DFT results

Calculations on BeB2O4 (I-4, #82) with HSE yield a calculated least direct gap of 9.00 eV.
Calculations on KAcCuO3 (C2/m, #12) with HSE yield a calculated least direct gap of 3.30 eV and a calculated band gap with spin-orbit coupling of 3.13 eV.
With HSE, we obtain for La3Mg2TaO9 (P21/c) a calculated least direct gap of 5.35 eV, a calculated band gap with spin-orbit coupling of 5.28 eV and a calculated least direct gap with spin-orbit coupling of 5.32 eV. When LaMg0.6667Ta0.3333O3 (alloy, perovskite) is measured, the optical gap is 4.6 eV (powder, diffuse reflectance).
With HSE, we obtain for RbPbPaO5 (C2/c, #15) a calculated least direct gap of 2.93 eV, a calculated band gap with spin-orbit coupling of 2.71 eV and a calculated least direct gap with spin-orbit coupling of 2.71 eV.
Calculations on Te2SO4F6 (P212121, #19) with HSE yield a calculated least direct gap of 5.73 eV, a calculated band gap with spin-orbit coupling of 5.52 eV and a calculated least direct gap with spin-orbit coupling of 5.55 eV.
Calculations on SrMoF6 (P-1, #2) with HSE yield a calculated least direct gap of 2.40 eV.
With r²SCAN, we obtain for FrRb2F3 (Immm, #71) a calculated least direct gap of 5.58 eV, a calculated band gap with spin-orbit coupling of 5.42 eV and a calculated least direct gap with spin-orbit coupling of 5.44 eV.
Calculations on BaMnP2O7 (P-1) with r²SCAN+U yield a calculated least direct gap of 4.57 eV.
Calculations on CsThReN4 (P21/m, #11) with HSE yield a calculated least direct gap of 3.45 eV, a calculated band gap with spin-orbit coupling of 3.37 eV and a calculated least direct gap with spin-orbit coupling of 3.44 eV.
With r²SCAN, we obtain for K3MnN3 (C2/m, #12) a calculated least direct gap of 1.19 eV.
With HSE, we obtain for LiCaPuF8 (C2, #5) a calculated least direct gap of 3.27 eV.
With HSE, we obtain for Ge2TeSe (R-3m, #166) a calculated least direct gap of 0.53 eV.